Simulation summary

At the r2SCAN meta-GGA level, ScY2LaO (space group P4/mmm) shows an unscreened Drude plasma energy of 2.50 eV, a lowest plasmon energy of 8.18 eV, a plasmonic FOM (−Re ε/Im ε) at 633 nm of 0.33, an opaque-surface solar absorptance α_sol of 41 %, a visible light transmittance of a 10 nm film of 30 % and a mean ε2 over 800–2500 nm (interband only, no Drude term) of 34.

According to r2SCAN meta-GGA, IrRh6V (space group P4/mmm) has an unscreened Drude plasma energy of 6.11 eV, a smallest eigenvalue of the unscreened plasma frequency tensor of 5.97 eV, a lowest plasmon energy of 9.34 eV, a plasmonic FOM (−Re ε/Im ε) at 633 nm of 0.57, an opaque-surface solar absorptance α_sol of 22 % and a visible light transmittance of a 10 nm film of 7 %.

According to r2SCAN meta-GGA, Al2PdY6 (space group P42/mnm) has an unscreened Drude plasma energy of 1.94 eV, a lowest plasmon energy of 12.25 eV, a plasmonic FOM (−Re ε/Im ε) at 633 nm of 0.22, an opaque-surface solar absorptance α_sol of 42 %, a visible light transmittance of a 10 nm film of 31 % and a spectral width of the hyperbolic regime of 0.00 eV.

According to r2SCAN meta-GGA, Al6Rh5 (space group Immm) has an unscreened Drude plasma energy of 4.40 eV, a smallest eigenvalue of the unscreened plasma frequency tensor of 3.32 eV, a lowest plasmon energy of 20.00 eV, a plasmonic FOM (−Re ε/Im ε) at 633 nm of 0.21, an opaque-surface solar absorptance α_sol of 43 % and a visible light transmittance of a 10 nm film of 31 %.

According to r2SCAN meta-GGA, LaAgGa3 (space group I-4m2) has an unscreened Drude plasma energy of 4.43 eV, a smallest eigenvalue of the unscreened plasma frequency tensor of 4.04 eV, a lowest plasmon energy of 13.31 eV, an opaque-surface solar absorptance α_sol of 41 %, a visible light transmittance of a 10 nm film of 17 % and a spectral width of the hyperbolic regime of 0.00 eV.

According to r2SCAN meta-GGA, Pd20La3Ge6 (space group Fm-3m) has an unscreened Drude plasma energy of 3.05 eV, a lowest plasmon energy of 21.70 eV, a plasmonic FOM (−Re ε/Im ε) at 633 nm of 0.15, an opaque-surface solar absorptance α_sol of 45 %, a visible light transmittance of a 10 nm film of 34 % and a mean ε2 over 800–2500 nm (interband only, no Drude term) of 33.

At the r2SCAN meta-GGA level, Cu3Si (space group Imm2) shows an unscreened Drude plasma energy of 7.27 eV, a smallest eigenvalue of the unscreened plasma frequency tensor of 7.10 eV, a lowest plasmon energy of 17.31 eV, a plasmonic FOM (−Re ε/Im ε) at 633 nm of 0.27, an opaque-surface solar absorptance α_sol of 33 % and a visible light transmittance of a 10 nm film of 19 %.

At the r2SCAN meta-GGA level, Pb3Zr5Te (space group P63/mcm) shows an unscreened Drude plasma energy of 2.10 eV, a smallest eigenvalue of the unscreened plasma frequency tensor of 1.82 eV, a lowest plasmon energy of 15.95 eV, an opaque-surface solar absorptance α_sol of 48 %, a visible light transmittance of a 10 nm film of 29 % and a spectral width of the hyperbolic regime of 0.00 eV.

According to r2SCAN meta-GGA, Ga3Rh4Mn (space group R-3m) has an unscreened Drude plasma energy of 4.21 eV, a smallest eigenvalue of the unscreened plasma frequency tensor of 3.87 eV, a lowest plasmon energy of 19.56 eV, an opaque-surface solar absorptance α_sol of 48 %, a visible light transmittance of a 10 nm film of 25 % and a spectral width of the hyperbolic regime of 0.00 eV.

At the r2SCAN meta-GGA level, inverse Heusler RhFe2Si shows an unscreened Drude plasma energy of 4.88 eV, a lowest plasmon energy of 9.66 eV, a plasmonic FOM (−Re ε/Im ε) at 633 nm of 0.13, an opaque-surface solar absorptance α_sol of 44 %, a visible light transmittance of a 10 nm film of 21 % and a mean ε2 over 800–2500 nm (interband only, no Drude term) of 18.

At the r2SCAN meta-GGA level, Zn2Ca2Sr (space group Cmmm) shows an unscreened Drude plasma energy of 4.31 eV, a smallest eigenvalue of the unscreened plasma frequency tensor of 2.96 eV, a lowest plasmon energy of 3.80 eV, an optical transparency window width ΔE above the plasmon of 0.00 eV, a plasmonic FOM (−Re ε/Im ε) at 633 nm of 1.7 and an opaque-surface solar absorptance α_sol of 26 %.

According to r2SCAN meta-GGA, GaMoTa2 (space group P4/mmm) has an unscreened Drude plasma energy of 4.36 eV, a smallest eigenvalue of the unscreened plasma frequency tensor of 3.91 eV, a lowest plasmon energy of 21.21 eV, an opaque-surface solar absorptance α_sol of 42 %, a visible light transmittance of a 10 nm film of 17 % and a spectral width of the hyperbolic regime of 0.00 eV.

According to r2SCAN meta-GGA, InZn2Zr2 (space group Cmmm) has an unscreened Drude plasma energy of 3.34 eV, a smallest eigenvalue of the unscreened plasma frequency tensor of 3.01 eV, a lowest plasmon energy of 15.06 eV, an opaque-surface solar absorptance α_sol of 47 %, a visible light transmittance of a 10 nm film of 24 % and a spectral width of the hyperbolic regime of 0.00 eV.

At the r2SCAN meta-GGA level, AgRbF3 (space group I4/mcm) shows an unscreened Drude plasma energy of 2.57 eV, a smallest eigenvalue of the unscreened plasma frequency tensor of 2.27 eV, a lowest plasmon energy of 2.72 eV, an optical transparency window width ΔE above the plasmon of 7.60 eV and a mean ε2 over 800–2500 nm (interband only, no Drude term) of 9.3.

At the r2SCAN meta-GGA level, ZnFeV (space group P3m1) shows an unscreened Drude plasma energy of 3.98 eV, a smallest eigenvalue of the unscreened plasma frequency tensor of 3.63 eV, a lowest plasmon energy of 15.96 eV, an opaque-surface solar absorptance α_sol of 42 %, a visible light transmittance of a 10 nm film of 17 % and a spectral width of the hyperbolic regime of 0.00 eV.

At the r2SCAN meta-GGA level, NdZn3 (space group Pnma) shows an unscreened Drude plasma energy of 3.28 eV, a smallest eigenvalue of the unscreened plasma frequency tensor of 3.20 eV, a lowest plasmon energy of 12.77 eV, a plasmonic FOM (−Re ε/Im ε) at 633 nm of 0.02, an opaque-surface solar absorptance α_sol of 41 % and a visible light transmittance of a 10 nm film of 22 %.